Crystal, Space group, Functional, Remark, Result
orthorhombic In3Pd3Pt3Sc2Zr, Imm2, DFT-PBEsol, -, volume of the unit cell 414.3 Å³; number of atoms in the cell 24
rhombohedral SnP2Se6, R3, r2SCAN+rVV10, -, "volume of the unit cell (hexagonal axes, 27 atoms) 703.1 Å³"
cubic Pb18Fe6Tb5, F-43m, DFT-PBE, -, volume of the unit cell (Z = 4) 2936 Å³; volume per atom 25.31 Å³
SnSi9C2, Cm, PET-OMat-S (machine-learned potential), -, volume of the unit cell 420.7 Å³; number of formula units Z 2; volume per atom 17.53 Å³
cubic ZnPt4Ba, F-43m, HSE12s+SOC, -, volume of the unit cell (Z = 4) 454.8 Å³; volume per atom 18.95 Å³
ZrRuSi2, R-3m, DFT-PBEsol, -, "volume of the unit cell (hexagonal axes, 12 atoms) 185.4 Å³"
tetragonal WTeO6, P4mm, revTPSS, -, volume of the unit cell 111.2 Å³; number of atoms in the cell 8
monoclinic Ag3NaBr3I, Cm, DFT-r2SCAN, -, volume of the unit cell (Z = 2) 522.9 Å³
B2 nickel monoaluminide, -, DFT-PBEsol, -, volume of the unit cell (Z = 1) 23.46 Å³
indium(III) nitride, -, DFT-PBE, -, volume of the unit cell (Z = 2) 63.95 Å³
hexagonal PbCuTm, P63mc, DFT-PBEsol, -, volume of the unit cell (Z = 2) 126.2 Å³; volume per atom 21.03 Å³
4H-tin(IV) sulfide, -, PET-OMAD-S+D3(BJ) (machine-learned potential), doubtful: it relaxed to a cell whose proportions differ from the given one's by over 8%, volume of the unit cell (Z = 2) 126.6 Å³
cubic OsTaLiSi, F-43m, PET-OMat-S (machine-learned potential), -, volume of the unit cell (Z = 4) 224.3 Å³; volume per atom 14.02 Å³
AuCuF6, P21/c, DFT-PBEsol, -, volume of the unit cell 227.5 Å³; number of atoms in the cell 16
GaSc3N4, Pmm2, DFT-PBE, -, volume of the unit cell (8 atoms) 104.5 Å³; volume per atom 13.06 Å³
NiCu2Sb4, C2/m, DFT-PBEsol, "doubtful: the cells may differ in a second way, such as a distortion that only some of them made, so their differences needn't come from the stated change", volume of the unit cell 273.9 Å³; number of atoms in the cell 14
tetragonal GaRu2Sc3, P4/mmm, r2SCAN+D3(BJ), -, volume of the unit cell 101.0 Å³; number of formula units Z 1
orthorhombic VCu3S2Se2, Cmm2, PET-MAD-S 1.6 (machine-learned potential), -, volume of the unit cell 333.0 Å³; number of formula units Z 2
tetragonal PbGeO2, P4/nmm, vdW-DF-cx, -, volume of the unit cell (Z = 2) 137.7 Å³
ilmenite-type manganese metagermanate, -, DFT-r2SCAN, -, "volume of the unit cell (hexagonal axes, Z = 6) 313.2 Å³"
wurtzite GaAs, P63mc, PET-MAD-S 1.6 (machine-learned potential), -, volume of the unit cell (Z = 2) 91.35 Å³; volume per atom 22.84 Å³
rhombohedral Al2Pt4RuMn, R-3m, PET-OMat-S (machine-learned potential), -, "volume of the unit cell (hexagonal axes, 24 atoms) 360.3 Å³; volume per atom 15.01 Å³"
monoclinic ordered SrZr0.5Ti0.5O3, Pm, DFT-r2SCAN, -, volume of the unit cell (10 atoms) 175.0 Å³
SnC3Si12, P3m1, GFN1-xTB (tight binding), -, volume of the unit cell 288.4 Å³; number of atoms in the cell 16
monoclinic AuAgBr4, C2/m, PET-MAD-S 1.6+D3(BJ) (machine-learned potential), -, volume of the unit cell (12 atoms) 361.6 Å³
trigonal SbTaC2, P3m1, PBE+D3(BJ), -, volume of the unit cell (Z = 3) 203.0 Å³
In2Ga2PNAs2, Pm, MS1, -, volume of the unit cell 173.6 Å³; number of formula units Z 1; volume per atom 21.71 Å³
Ca2Mg4Te5S, C2/m, GAM, -, volume of the unit cell 677.9 Å³; number of formula units Z 2
monoclinic Rh3WAs5, Pm, r2SCAN+rVV10, -, volume of the unit cell (72 atoms) 1205 Å³; volume per atom 16.74 Å³
hexagonal scandium monosulfide, P63/mmc, DFT-r2SCAN, -, volume of the unit cell (Z = 2) 72.09 Å³
orthorhombic ReBa2N3, Cmce, DFT-r2SCAN, -, volume of the unit cell (48 atoms) 929.3 Å³
trigonal ordered SiSe1.75S0.25, P3m1, DFT (LDA), -, volume of the unit cell (12 atoms) 243.4 Å³; volume per atom 20.28 Å³